MgHgPb2P4 [No. 82] / DFT-PBEsol / cell volume 421.9 Å³ / number of atoms in the cell 16
CdHg2ZnS4 [No. 160] / PET-OMat-S (machine-learned potential) / cell volume (hexagonal axes) 599.9 Å³ / number of formula units Z 3
TaCo [No. 51] / DFT-PBEsol / cell volume 164.0 Å³ / number of atoms in the cell 12
SnGe3C [No. 8] / PET-OMAD-S (machine-learned potential) / cell volume 391.4 Å³ / number of formula units Z 4 / volume per atom 19.57 Å³
TiTcSi2 [No. 26] / DFT-r2SCAN / cell volume 110.3 Å³ / number of formula units Z 2 / volume per atom 13.79 Å³
FrAgF5 [C2/m] / DFT-r2SCAN / cell volume 260.1 Å³ / number of formula units Z 2
Cu2GePbP4 [I-4] / DFT-PBEsol / cell volume (Z = 2) 322.3 Å³ / volume per atom 20.14 Å³
SrNd2Al2O7 [I4/mmm] / r2SCAN+rVV10 / cell volume 278.4 Å³ / number of formula units Z 2
zinc blende MgSe / MACE-MPA-0 (machine-learned potential) / cell volume (8 atoms) 216.7 Å³ / volume per atom 27.09 Å³
Pd3PtS4 [Fmmm] / DFT-r2SCAN / cell volume 601.6 Å³ / number of formula units Z 4
CuAu-ordered CuInS2 / HSEsol / cell volume 83.10 Å³ / number of formula units Z 1 / volume per atom 20.78 Å³
Pb2ScNbO6 [Amm2] / AM05 / cell volume 276.8 Å³ / number of formula units Z 2
Sc6Ir3NiPd2 [No. 65] / DFT-HSE06 / cell volume (24 atoms) 405.2 Å³
WRu [No. 123] / PET-MAD-S 1.6 (machine-learned potential) / cell volume 29.62 Å³ / number of atoms in the cell 2 / volume per atom 14.81 Å³
Rb3PtH5 [No. 127] / DFT-r2SCAN / cell volume 355.9 Å³ / number of atoms in the cell 18
NbTiSi4 [No. 22] / DFT-PBEsol / cell volume (Z = 4) 339.1 Å³